Calculated properties

GGA-PBEsol run on bcc Ru finished: unit cell volume (2 atoms) = 27.45 Å³
HSE12s run on tetragonal ZrAuGe2 [P4/nmm, tetragonal] finished: unit cell volume (Z = 2) = 144.1 Å³
Stillinger-Weber (force field) run on monoclinic Cd8Te3Se4S [Cm, monoclinic] finished: unit cell volume = 945.7 Å³, number of atoms in the cell = 32, volume per atom = 29.55 Å³
PET-OMat-S (machine-learned potential) run on Co2NiRuSi8 [I4/mmm] finished: unit cell volume (24 atoms) = 326.8 Å³, volume per atom = 13.62 Å³
GGA-PBEsol run on orthorhombic VFe2Pd6 [Fmmm, orthorhombic] (remark: doubtful) finished: unit cell volume (Z = 4) = 494.0 Å³
r²SCAN run on trigonal InGa5As6 [P3m1, trigonal] finished: unit cell volume = 284.1 Å³, number of formula units Z = 1
r²SCAN run on Mn2GeC [P63/mmc] finished: unit cell volume = 89.76 Å³, number of formula units Z = 2
GGA-PBE run on monoclinic SnSi4C5 [Cm, monoclinic] finished: unit cell volume = 230.0 Å³, number of formula units Z = 2
PET-OMAD-S (machine-learned potential) run on hexagonal Au3Sn [P-6m2, hexagonal] (remark: doubtful: it relaxed to a cell whose proportions differ from the given one's by over 8%) finished: unit cell volume = 75.60 Å³, number of atoms in the cell = 4
GGA-PBE run on hexagonal TaN [P6/mmm, hexagonal] finished: unit cell volume = 70.08 Å³, number of atoms in the cell = 6
N12 run on orthorhombic CoAu5 [Cmmm, orthorhombic] (remark: not the ground state) finished: unit cell volume = 196.8 Å³, number of formula units Z = 2
revTPSS run on D022 VNi3 [I4/mmm] finished: unit cell volume (Z = 2) = 85.92 Å³